Task: estimate the r2SCAN result for Zn8O2(BO3)3(OH)3 (R32, #155).
Answer: V/N 12 Å³/atom

Task: estimate the r2SCAN result for W3Mn8Al (P3m1) (remark: metallic, and in good metals electrons carry most of the heat).
Answer: bulk/shear modulus ratio 1.16, speed of longitudinal sound waves 4.94 km s⁻¹, shear wave velocity 3.13 km s⁻¹, mean sound velocity vm 3.44 km s⁻¹, Debye temperature θD 434 K and κL,min 1.1 W/(m·K)

Q: What does r2SCAN give for Ca2Ir3RhP4 (C222, #21)?
A: The near-Fermi-level density of states (DOS, window half-width ≈ 0.4 eV) is 0.397 states/eV per atom.

Q: What does HSE06 give for NbPt9Ga2 (P4/mmm, #123)?
A: The near-Fermi-level density of states (DOS, window half-width ≈ 0.4 eV) is 0.335 states/eV per atom.

Task: estimate the r2SCAN+rVV10 result for RbInSn2Cl6 (C2/c, #15).
Answer: enthalpy of formation -1.4 eV atom⁻¹

Task: estimate the r2SCAN+rVV10 result for Hg3AsSe4Br (P6_3mc, #186).
Answer: energy above hull (E_hull) 0.0 meV per atom, cohesive energy 2.25 eV atom⁻¹, ρ 7.22 g/cc and ΔEf with SOC -0.305 eV atom⁻¹

Q: What does r2SCAN+rVV10 give for Rb2Cu2ZrTe4 (C222)?
A: The b-axis hole mass mh,b is 0.47 m_e, the mh* (∥ a) is 1.2 m_e and the hole mass parallel to the c-axis is 1.3 m_e.

Task: estimate the r2SCAN result for a self-trapped hole polaron in Ca4Ta2O9 (P2_1/c, #14).
Answer: self-trapping energy 1.06 eV, level energy relative to the VBM (E − E_VBM) 2.46 eV and lattice distortion energy 1.40 eV

Q: What does BEEF-vdW give for HfRh (Pm-3m)?
A: The speed of sound for longitudinal waves is 3.99 km s⁻¹, the speed of sound (shear) is 1.42 km s⁻¹ and the Debye temperature θD is 177 K.
Experimentally, HfRh (phase not stated) has a Debye temperature of 270 K (calorimetric, annealed 3 h at 1600 °C, low-temperature specific heat).

Task: estimate the r2SCAN+rVV10 result for Sb4As3Se (Pm).
Answer: orbital-resolved DOS at EF for Sb 5s (eV⁻¹ per Sb atom) 0.021, orbital-resolved DOS at EF for Sb 5p (eV⁻¹ per Sb atom) 0.47, orbital-resolved DOS at EF for As 4s (eV⁻¹ per As atom) 0.056, orbital-resolved DOS at EF for As 4p (eV⁻¹ per As atom) 0.12 and orbital-resolved DOS at EF for Se 4p (eV⁻¹ per Se atom) 0.22

Q: What does r2SCAN+rVV10 give for hexagonal MoTe2(0001) grown on RbLaSe2(11-20)?
A: The separation work is 0.33 J m⁻², the shortest nearest-neighbor distance across the interface is 3.48 Å and the interfacial dipole shift is 0.34 eV.

Task: estimate the r2SCAN+rVV10 result for MoO3(SeO2)(NO2) (I4cm, #108).
Answer: V/N 15 Å³/atom

Q: What does r2SCAN give for NpPS (Cm, #8)?
A: The 6d orbital population per Np atom (occupied states) is 2.2, the 5f orbital population per Np atom (occupied states) is 4.2, the centre of gravity of the occupied Np 5f states with respect to the Fermi energy is -0.68 eV, the 3p orbital population per P atom (occupied states) is 3.3, the centre of gravity of the occupied P 3p states with respect to the Fermi energy is -3.60 eV and the 3p orbital population per S atom (occupied states) is 4.4.

Task: estimate the r2SCAN result for the (001) surface of Mg5Pt4Au (P4/mmm) (ending in half a plane of Au over Mg).
Answer: isotropic surface stress f (tensile positive) 1.5 N/m

Q: What does r2SCAN with HSE06 band edges give for the crystalline Ti/a-Al2O3 interface, interfacial oxygen 7 nm⁻² (remark: a learned potential made the glass; doubtful)?
A: The φBp is 4.873 eV.

Q: What does r2SCAN give for RhNiP (P4/nmm, #129)?
A: The near-Fermi-level density of states (DOS, window half-width ≈ 0.4 eV) is 0.182 states/eV per atom.

Q: What does r2SCAN+U give for Rb3Cd2MnF9 (P-3m1)?
A: The effective mass of conduction electrons within the a–b plane is 0.49 m_e and the electron effective mass along c is 0.51 m_e.

Q: What does HSE06 give for AgNbO3 (R3c, #161)?
A: The calculated bandgap energy is 3.7 eV.
When AgNbO3 (perovskite) is measured, the band gap is 2.7 eV (approximate value).

Task: estimate the r2SCAN+U result for V5O9 (P1, #1).
Answer: magnetic moment per atom 0.5 μB per atom

Task: estimate the PET-OMat-S+D3(BJ) (machine-learned potential) result for COTe (R3m, #160) (remark: without LO-TO splitting).
Answer: highest-frequency Γ mode without LO–TO splitting 1952 cm⁻¹

Task: estimate the r2SCAN result for Cd2Si2As3P (C2) (at 300 K).
Answer: 50% quantile of the κL-weighted phonon frequency distribution 31 cm⁻¹ and 90% quantile of the κL-weighted phonon frequency distribution 73 cm⁻¹

Task: estimate the HSE06 result for the (11-20) surface of Ti2CSb (R-3m) (8.0 Å film) (remark: doubtful: it includes the strain energy of another functional's geometry).
Answer: E_surf 1.7 J m⁻²

Task: estimate the HISS result for Pb_In in Sc3Pd2In3 (P-62m, #189) (site fraction 1/9).
Answer: near-Fermi-level density of states (DOS, window half-width ≈ 0.4 eV) 0.434 states/eV per atom

Q: What does r2SCAN+rVV10 give for RbLa(SeO3)2 (C2/c, #15)?
A: The V/N is 17 Å³/atom.